First-principles data

Formula & Symmetry & Functional & Energy above hull [meV/atom] & Cohesive energy [eV/atom] & Density [g/cm³] & Formation energy with spin-orbit coupling [eV/atom] \\
\hline
trigonal ordered Cs0.5Rb0.5PbAs & P3m1 & r2SCAN+rVV10 & 10 & 2.79 & 6.04 & -0.449 \\